Formula, Theory, Result
P42/mnm MoO2(100) on R3m InGaZnO4(11-20), r2SCAN+rVV10, shortest interatomic distance across the interface 1.75 angstrom; interface dipole potential step ΔV 1.09 eV
film of YSi2(10-10) [P6/mmm] on TiO2(100) [P42/mnm], r2SCAN+rVV10, shortest interatomic distance across the interface 1.68 angstrom; interface dipole potential step ΔV -0.89 eV
"R-3m PtCoO2(0001) on R-3 MgTiO3(0001), fit 3", r2SCAN+rVV10, shortest interatomic distance across the interface 2.08 angstrom; interface dipole potential step ΔV 2.84 eV
R3c BiAlO3(11-20) on C2/c Ta2O5(100), r2SCAN+rVV10, shortest interatomic distance across the interface 1.98 angstrom
"film of NbSb2(001) [C2/m] on SiC(111)B [F-43m], lattice match 2", r2SCAN+rVV10, shortest interatomic distance across the interface 2.16 angstrom; interface dipole potential step ΔV -2.23 eV
film of PtCoO2(01-12) [R-3m] on AlSb(110) [F-43m], r2SCAN+rVV10, shortest interatomic distance across the interface 1.83 angstrom; interface dipole potential step ΔV 0.71 eV
film of C(110) [Fd-3m] on InGaSb2(100) [P-4m2] [zincblende (110)], r2SCAN+rVV10, shortest interatomic distance across the interface 2.01 angstrom
film of Pd2B(110) [Pnnm] on CuI(110) [F-43m], r2SCAN+rVV10, shortest interatomic distance across the interface 2.03 angstrom; interface dipole potential step ΔV -0.45 eV
film of Ta2Si(101) [I4/mcm] on NdS2(100) [P21/c], r2SCAN+rVV10, shortest interatomic distance across the interface 2.42 angstrom; interface dipole potential step ΔV -0.58 eV
Fm-3m TiN(100) on Fm-3m RbI(100), r2SCAN+rVV10, shortest interatomic distance across the interface 3.23 angstrom; interface dipole potential step ΔV 0.352 eV
film of PrAlO3(01-12) [R-3c] on TiO2(112) [I41/amd], r2SCAN+rVV10, shortest interatomic distance across the interface 1.81 angstrom
film of NbP(001) [I41md] on Ba2ZnN2(001) [I4/mmm], r2SCAN+rVV10, shortest interatomic distance across the interface 1.96 angstrom; interface dipole potential step ΔV 3.48 eV
Im-3m Fe(110) on I41/amd YVO4(100), r2SCAN+rVV10, shortest interatomic distance across the interface 1.91 angstrom; interface dipole potential step ΔV 0.258 eV
film of Pd(100) [Fm-3m] on PrN(100) [Fm-3m], r2SCAN+rVV10, shortest interatomic distance across the interface 2.16 angstrom; interface dipole potential step ΔV 2.10 eV
film of RhTe(10-11) [P63/mmc] on La2O3(01-11) [P-3m1], r2SCAN+rVV10, shortest interatomic distance across the interface 2.20 angstrom; interface dipole potential step ΔV 1.40 eV
film of HoTl(110) [Pm-3m] on La2TiO5(010) [Pnma], r2SCAN+rVV10, shortest interatomic distance across the interface 2.17 angstrom; interface dipole potential step ΔV 2.07 eV
film of NiSb2(010) [Pnnm] on MgGeN2(010) [Pna21], r2SCAN+rVV10, shortest interatomic distance across the interface 2.11 angstrom; interface dipole potential step ΔV 0.71 eV
film of Au(110) [Fm-3m] on RbSmS2(10-14) [R-3m], r2SCAN+rVV10, shortest interatomic distance across the interface 2.42 angstrom; interface dipole potential step ΔV 1.81 eV
film of Co2AlSi2(11-20) [P-3m1] on MgF2(110) [P42/mnm], r2SCAN+rVV10, shortest interatomic distance across the interface 1.86 angstrom; interface dipole potential step ΔV 0.71 eV
film of ScPtSb(100) [F-43m] on AgLaOS(001) [P4/nmm], r2SCAN+rVV10, shortest interatomic distance across the interface 2.41 angstrom
P63/mmc CuS(0001) on R-3m Bi2Te2Se(0001), r2SCAN+rVV10, shortest interatomic distance across the interface 2.71 angstrom; interface dipole potential step ΔV -0.428 eV
film of TaAs(001) [I41md] on CoPt(001) [P4/mmm], r2SCAN+rVV10, shortest interatomic distance across the interface 2.53 angstrom; contact potential difference V_CPD -0.695 eV
film of CuBS2(103) [I-42d] on C(111) [Fd-3m], r2SCAN+rVV10, shortest interatomic distance across the interface 1.65 angstrom
film of Ni(111) [Fm-3m] on InGaN2(010) [Pmc21] [wurtzite (10-10)], r2SCAN+rVV10, shortest interatomic distance across the interface 1.96 angstrom; interface dipole potential step ΔV 0.633 eV
film of Rh2P(111) [Fm-3m] on As2Te3(100) [C2/m], r2SCAN+rVV10, shortest interatomic distance across the interface 2.50 angstrom; interface dipole potential step ΔV 0.167 eV
film of TiN(100) [Fm-3m] on PbCl2(100) [Pnma], r2SCAN+rVV10, shortest interatomic distance across the interface 2.60 angstrom; interface dipole potential step ΔV -1.56 eV
film of Nb3Se4(10-10) [P63/m] on KLaTe2(10-14) [R-3m], r2SCAN+rVV10, shortest interatomic distance across the interface 2.77 angstrom; interface dipole potential step ΔV 0.06 eV
"film of Sn(101) [I41/amd] on CuS(0001) [P63/mmc], lattice match 2", r2SCAN+rVV10, shortest interatomic distance across the interface 2.56 angstrom
"P-4m2 AlGaAs2(001) [zincblende (100)] on F-43m CuBr(100), fit 2", r2SCAN+rVV10, shortest interatomic distance across the interface 2.28 angstrom
Cmcm TiSi2(021) on Ia-3 Gd2O3(110), r2SCAN+rVV10, shortest interatomic distance across the interface 1.72 angstrom; interface dipole potential step ΔV 3.03 eV
film of TaMoN(001) [P4/nmm] on MnTe(11-20) [P63/mmc], r2SCAN+rVV10, shortest interatomic distance across the interface 3.05 angstrom; interface dipole potential step ΔV -1.52 eV
film of FeNi3(100) [Pm-3m] on GeAsSe(001) [Pnna], r2SCAN+rVV10, shortest interatomic distance across the interface 2.30 angstrom; interface dipole potential step ΔV -0.51 eV